| crystal | symmetry | system | theory | result |
|---|---|---|---|---|
| Tl₂HgSe₂ | Pbam, no. 55 | (010) face, thickness t = 11.4 Å | HISS | surface electron affinity 4.12 eV |
| Ca₃Mg₂Sn₄ | C2/m, no. 12 | - | r²SCAN | elastic constant (C11) 58.4 GPa; elastic constant (C12) 33.5 GPa; elastic constant (C13) 20.5 GPa; elastic constant (C22) 85.7 GPa; elastic constant (C23) 17.4 GPa; elastic constant (C33) 93.1 GPa |
| CsKScBiTe₄ | P2/m, no. 10 | - | DD-r2SCANH | calculated band gap 2.21 eV |
| Ni₂P₂O₇ | C2/m, no. 12 | - | r2SCAN+U | field gradient Vzz (Ni) 4.26 ×10²¹ V/m²; field gradient's asymmetry (Ni) 0.15; quadrupole coupling size (Ni) 16.7 MHz; highest NQR line (Ni) 8.37 MHz; field gradient Vzz (P) 6.55 ×10²¹ V/m²; field gradient's asymmetry (P) 0.01 |
| Na2CdOF2 | I4/mmm | - | r2SCAN+rVV10 | volume 12.3 Å³ per atom |
| SrGeV₂O₈ | P-3, no. 147 | - | r2SCAN shifted to the HSE06 gap | refractive index at long wavelengths 1.96; electronic permittivity 3.86; refractive index at 589 nm 2.01; birefringence at long wavelengths 0.054; birefringence at 589 nm 0.056; Abbe number 27 |
| Nb/Si(110) Schottky contact | - | - | r²SCAN | interface energy -0.14 J/m² |
| SrLaSi₂ | Cmcm, no. 63 | - | PET-OMAD-S (machine-learned potential) | formation energy -0.67 eV per atom |